- rhombohedral Zn$_{7}$S$_{4}$Se$_{3}$ (space group R3m, #160), substitutional phosphorus on the selenium site (site 1 of 3), site fraction 1/9: DFT (PBEsol) ΔE$_{sub}$ 1.7 eV
- tetragonal Nb-Rh-Al compound NbRh$_{2}$Al$_{3}$ (space group P4/mmm, #123), substitutional mercury on the aluminum site (8-fold site), site fraction 1/12: DFT (r2SCAN) (remark: doubtful) ΔE$_{sub}$ 3.2 eV
- Bi2Sb4Se3Te6 (space group P3m1), Mg substituting for Bi (next to 6 Te), 1 in 6: DFT (LDA) (remark: doubtful: it includes the strain energy of another functional's geometry) ΔE$_{sub}$ -0.8 eV
- orthorhombic La-Rh-Pd-Ga compound La$_{2}$Rh$_{3}$PdGa$_{4}$ (space group C222, #21), substitutional tin on the gallium site (site 1 of 3), site fraction 1/12: DFT (r2SCAN) (remark: doubtful: it includes the strain energy of another functional's geometry) ΔE$_{sub}$ 0.3 eV